| crystal | space group | method | remark | result |
|---|---|---|---|---|
| CuInSi2As4 | I-4 | r2SCAN | - | unit cell volume (16 atoms) 356.0 Å³ |
| ordered ZnTe₀.₂₅Se₀.₇₅ | P4̄3m, No. 215 | r2SCAN+rVV10 | - | unit cell volume (8 atoms) 190.5 Å³ |
| TaVO₅ | Pm, No. 6 | PET-MAD-S 1.6 (machine-learned potential) | - | unit cell volume (7 atoms) 87.15 Å³ |
| Pt₂Si₃ | P3̄m1, No. 164 | PET-OMAD-S (machine-learned potential) | - | unit cell volume (Z = 1) 78.84 Å³ |
| Hf₂PtPd | Cmmm, No. 65 | PBEsol | doubtful: it relaxed to a cell whose proportions differ from the given one's by over 8% | unit cell volume 141.6 Å³; number of formula units Z 2; volume per atom 17.69 Å³ |
| Ca4SbSe2Cl | I4/mmm | MACE-MPA-0 (machine-learned potential) | - | unit cell volume (Z = 2) 451.7 Å³ |
| La₅RuBi₂ | Pnma, No. 62 | r2SCAN+rVV10 | - | unit cell volume 1015 Å³; number of formula units Z 4; volume per atom 31.72 Å³ |
| RbKAgSb | Ama2, No. 40 | r2SCAN | - | unit cell volume 579.9 Å³; number of formula units Z 4 |
| Cu₂SnGeAs₄ | I4̄, No. 82 | HSE06 | - | unit cell volume 363.1 Å³; number of formula units Z 2; volume per atom 22.69 Å³ |
| Ta₄NiAl₁₁ | C222, No. 21 | EAM (force field) | doubtful: it relaxed to a cell whose proportions differ from the given one's by over 8% | unit cell volume (Z = 2) 560.7 Å³ |
| Hg₄S₂SeTe | Pmmm, No. 47 | r2SCAN | - | unit cell volume 189.8 Å³; number of formula units Z 1 |
| Be4IrAl | F-43m | SevenNet-0+D3(BJ) (machine-learned potential) | - | unit cell volume 222.6 Å³; number of atoms in the cell 24 |
| yttrium nickel borocarbide | I4/mmm, No. 139 | rVV10 | - | unit cell volume 132.7 Å³; number of atoms in the cell 12 |
| MnFeB₂ | P2₁/m, No. 11 | r2SCAN | - | unit cell volume (Z = 2) 66.00 Å³ |
| MoCoAl10 | R-3 | PET-OMat-S (machine-learned potential) | - | unit cell volume (hexagonal axes) 544.3 Å³; number of formula units Z 3 |
| Sr₃Cu₂Sc₂O₅S₂ | I4/mmm, No. 139 | revPBE+D3 | - | unit cell volume 419.4 Å³; number of atoms in the cell 28 |